Calculated properties

NiTiSb (P6_3mc, hexagonal) / r2SCAN+rVV10 / unit-cell volume (Z = 4) 202.0 Å³
α-Al2O3 (R-3c, rhombohedral) / rigid-ion Morse (force field) / unit-cell volume (hexagonal axes, Z = 6) 250.1 Å³ / volume per atom 8.337 Å³